Computed values

r2SCAN gives YMgCuAu [F$\bar{4}$3m] a reflectance dip wavelength of 480 nm and a R at the reflectance dip of 25 %.
r2SCAN gives CaNi6Ga6 [Immm] a volume per atom of 13.4 Å3/atom.
r2SCAN+rVV10 gives HgZnTe$_2$ [Pmn2$_1$] an effective hole mass parallel to a of 0.14 mₑ, an effective hole mass parallel to b of 1.1 mₑ and a hole effective mass along [001] of 1.1 mₑ.
r2SCAN gives tetragonal Ba2YCu3O6 [P4/mmm] an electric field gradient V$_{zz}$ at Ba of 13.7 ×10²¹ V/m², a barium electric field gradient (EFG) asymmetry parameter of 0.00, a magnitude of the Ba quadrupole coupling constant of 78.2 MHz, a highest-frequency Ba NQR line of 39.1 MHz, an electric field gradient V$_{zz}$ at Y of -2.03 ×10²¹ V/m² and an yttrium electric field gradient (EFG) asymmetry parameter of 0.00.
HSE06 gives Sc$_6$O$_2$N [R$\bar{3}$] a max abs(m) in Sc atomic spheres of 0.15 μ_B.
PBEsol+D3(BJ) gives InAl$_4$P$_3$As$_2$ [R3m] (external pressure of 3 GPa) a calculated bandgap of 0.99 eV.
PET-OMat-S (machine-learned potential) predicts that CoIrSi$_4$ [R$\bar{3}$m] has a single-crystal elastic constant C44 of 62.76 GPa, a Poisson's ratio ν$_H$ in the Hill approximation of 0.373, a polycrystalline longitudinal elastic wave velocity v$_l$ of 5.698 km s⁻¹, a transverse acoustic velocity v$_T$ in polycrystalline form of 2.562 km s⁻¹ and a Debye temperature from elastic wave velocities of 354.8 K.
r2SCAN gives Co3Ni [P63/mmc] an average energy of a set of vacancies of 2.01 eV.
r2SCAN predicts that Ca2Pt3AuAl4 [P-4m2] has a CIE 1976 lightness of 87, an a* (CIELAB colour) of 1, a color parameter b* of 4 and a CIELAB chroma C* of 4.
r2SCAN gives DyMgIn [P$\bar{6}$2m] a CIE 1976 lightness of 82, an a* (CIELAB colour) of -3, a color parameter b* of 3 and a CIELAB chroma C* of 4.
r2SCAN+rVV10 predicts that Cd3PCl3 [P-3m1] (at 300 K) has a phonon frequency below which 50% of the heat is carried of 26 cm-1 and a phonon frequency below which 90% of the heat is carried of 124 cm-1.
r2SCAN predicts that the (013) surface of Y2Co2Al [Immm] has a work function φ of 3.48 eV.
HSE06 with spin–orbit coupling gives p-type transport in Hg$_3$AsS$_4$Cl [P6$_3$mc] a (PF/τ)_max (600 K) of 20 ×10¹⁰ W/(m K² s) and a (PF/τ)_max (900 K) of 26 ×10¹⁰ W/(m K² s).
r2SCAN gives Sr$_2$VN$_3$ [C2/c] a static dielectric constant ε$_0$ of 18.2.
HSE12s predicts that Ta$_3$In [P4/mmm] has a single-crystal elastic constant C13 of 123.3 GPa, a single-crystal elastic constant C33 of 241.1 GPa, a single-crystal elastic constant C44 of 107.6 GPa, a Poisson's ratio ν$_H$ in the Hill approximation of 0.286, a polycrystalline longitudinal elastic wave velocity v$_l$ of 4.443 km s⁻¹ and a transverse acoustic velocity v$_T$ in polycrystalline form of 2.433 km s⁻¹.
HSE06 predicts that Ba2Ag3Se2P2 [I4/mmm] (remark: doubtful: it includes the strain energy of another functional's geometry) has an E$_f$ of -0.64 eV per atom.